## Ca$_2$AgSi$_3$ (Fmmm, #69)
r2SCAN results
elastic constant C$_{44}$: 34.0 GPa
elastic constant C$_{55}$: 68.8 GPa
elastic constant C$_{66}$: 33.2 GPa

## Y$_2$Si$_2$O$_7$(111) with a Sn(100) overlayer
r2SCAN+rVV10 with HSE06 band edges results
electron Schottky barrier: 2.59 eV

## Ag3PbF7 (Cm)
r2SCAN+SOC results
spin splitting ΔE$_{VB}$: 9 meV
valence-band spin-splitting coefficient α: 0.12 eV Å
conduction band spin-splitting energy: 0.00 meV
spin-splitting coefficient α$_{CB}$: 0.09 eV Å

## lithium niobite (LiNbO$_2$), -1% uniaxial deformation along [11$\bar{2}$0]
r2SCAN results
total energy per atom referenced to zero strain: 1.253 meV atom⁻¹
uniaxial stress (+ tensile, − compressive): -4.252 GPa

## YMg$_2$Al (P4/mmm, #123)
r2SCAN results
yttrium 4d occupation number per atom: 2.7
DOS-weighted average of E − E$_F$ over occupied Y 4d states: -1.34 eV
aluminum 3p occupation number per atom: 2.9
DOS-weighted average of E − E$_F$ over occupied Al 3p states: -1.74 eV

## Mg4AuCu2Ga (R-3m)
r2SCAN results
enthalpy of formation: -0.22 eV atom⁻¹

## BaCr(PO$_4$)$_2$ (P$\bar{3}$, #147)
r2SCAN+U results
oxygen 2p occupation number per atom: 5.0
mean energy of the filled oxygen 2p states measured from the valence band edge: -3.03 eV

## Au2TiIn (Fm-3m)
r2SCAN results
elastic constant C$_{11}$: 143 GPa
elastic constant C$_{12}$: 128 GPa
elastic constant C$_{44}$: 62.6 GPa